First-principles data

tetragonal Sr2Pd3Al4Ge (strontium palladium aluminum germanide) (P-4m2, no. 115) / r2SCAN meta-GGA / CIELAB lightness L*: 86 / CIELAB a*: -1 / yellowness (b*): 8 / CIELAB chroma C*: 8
monoclinic ordered Ga0.25Al0.75P0.75Sb0.25 (Cm, no. 8), at 4 GPa / HSE06 hybrid DFT / lowest ω_opt(Γ) (< 0 if imaginary): 58.95 1/cm
tetragonal ordered LaNi2In0.5Ga1.5 (P-4m2, no. 115), neutral native La interstitial, 30-atom cell, from the pure elements / PET-OMat-S (machine-learned potential) / formation energy E_f: 2.4 eV
monoclinic MgMnO6Si2 (C2/c, no. 15) / r2SCAN+U / B/G: 2.01 / longitudinal sound velocity: 7.22 km s⁻¹ / transverse acoustic velocity: 3.95 km s⁻¹ / Debye-averaged speed of sound: 4.40 km s⁻¹ / TD: 582 K / minimum phonon thermal conductivity: 1.7 W m-1 K-1